HSE06 gives Ga3VO7 (space group R3m) a computed min. direct gap of 5.01 eV and a computed electronic band gap E_g with SOC included of 4.99 eV.

In the lab, (NH4)6Sb4(SO4)3F12 (P3) shows a = 17.104, c = 7.543 Å (trigonal, single crystal, 298 K, X-ray diffraction). HSE06 predicts that trigonal (NH4)6Sb4(SO4)3F12 (space group P3) (remark: it relaxed far from the starting structure) has a length of lattice vector a of 17.396 Å and a unit cell dimension c of 7.617 Å.

r2SCAN gives Au2Ga (space group P21/m) a single-crystal elastic constant C11 of 141 GPa, a single-crystal elastic constant C12 of 98.7 GPa, a single-crystal elastic constant C13 of 113 GPa, a single-crystal elastic constant C22 of 99.5 GPa, a single-crystal elastic constant C23 of 92.2 GPa and a single-crystal elastic constant C33 of 193 GPa.

HSE06 predicts that Tl2ICl (space group Amm2) (+1% biaxial strain in the (001) plane) has a computed band gap of 2.3 eV.

r2SCAN gives a dilute Ta solute in B33 nitinol (remark: it replaces Ti; with a chemical potential of -0.27 eV for the replaced atom) a solution energy relative to the elemental solute of 0.17 eV.

vdW-DF3-opt2 predicts that hexagonal Mo4AlGeC2 (space group P-6m2) has a volume per atom of 13 Å³ per atom.

r2SCAN gives orthorhombic WTeO6 (space group Cmmm) a conduction-band effective mass of 0.38 m₀.

r2SCAN predicts that orthorhombic Fe2TaSi (space group Cmcm) has an EFG tensor eigenvalue V_zz for Si of 1.25 ×10²¹ V/m² and an EFG asymmetry parameter η at the Si site of 0.42.

r2SCAN gives CdZnO2 (space group P3m1) an EFG tensor eigenvalue V_zz for Cd of -1.82 ×10²¹ V/m², an EFG asymmetry parameter η at the Cd site of 0.00, an EFG tensor eigenvalue V_zz for Zn of -1.49 ×10²¹ V/m², an EFG asymmetry parameter η at the Zn site of 0.00, a magnitude of e²qQ/h at the Zn site of 4.41 MHz and a frequency of the uppermost Zn NQR line of 1.32 MHz.

r2SCAN+rVV10 predicts that trigonal Cs3Cd2InBr8 (space group P-3m1) has a 5p orbital population per Cs atom (occupied states) of 6.0, an occupied Cs 5p band centre relative to the VBM of -8.23 eV, a 4d orbital population per Cd atom (occupied states) of 10, an occupied Cd 4d band centre relative to the VBM of -8.34 eV, a 5s orbital population per In atom (occupied states) of 1.9 and an occupied In 5s band centre relative to the VBM of -2.49 eV.

r2SCAN predicts that a vacancy–Al defect pair (Vac_O–Al_Sn) in rutile tin dioxide (space group P42/mnm) has an E_bind for Al_Sn^{-} + Vac_O^{2+} → (Al_Sn–Vac_O)^{+} (> 0 is attractive) of 1.46 eV.

r2SCAN predicts that monoclinic SrMnHfN3 (space group P21/m) has an EFG tensor eigenvalue V_zz for Sr of -7.25 ×10²¹ V/m², an EFG asymmetry parameter η at the Sr site of 0.60, a magnitude of e²qQ/h at the Sr site of 53.4 MHz, a frequency of the uppermost Sr NQR line of 8.64 MHz, an EFG tensor eigenvalue V_zz for Mn of 6.45 ×10²¹ V/m² and an EFG asymmetry parameter η at the Mn site of 0.04.

SevenNet-0 (machine-learned potential) gives KGeO3 (space group P4mm) a volume per atom of 15 Å³ per atom.

r2SCAN+U gives perovskite YVO3 (space group Pnma) a density ρ of 5.53 g/cm³ and an energy above the lowest-energy combination of other phases of -48 meV atom⁻¹.

When AgInS2 (phase not stated) at ambient pressure is measured, the band gap is 1.9 eV. vdW-DF2 gives rhombohedral silver indium sulfide (AgInS2) (space group R-3m) (P = 8 GPa) a computed band gap of 0.0 eV.

r2SCAN gives MoPt2-type WPt2 (uniaxially strained by -0.75% along [100]) (remark: without LO-TO splitting) a highest optical phonon frequency at Γ of 188 cm⁻¹.